| crystal | space group | functional | formation energy [eV/atom] |
|---|---|---|---|
| SrAu3Sb2 | P-1, no. 2 | r2SCAN+rVV10 | -0.46 |